## CaF2-type uranium dinitride
r2SCAN meta-GGA results
average LO phonon energy: 73 meV

## alpha-tin monosulfide
r2SCAN+rVV10 and r2SCAN results
average LO phonon energy: 33 meV

## CsNdNb2O7 (Pmc21)
r2SCAN meta-GGA results
average LO phonon energy: 64 meV

## cubic platinum pernitride (Pa3̄, #205)
r2SCAN meta-GGA results
average LO phonon energy: 58 meV

## tetragonal KGa₃ (I4̄m2, #119)
r2SCAN meta-GGA results
average LO phonon energy: 14 meV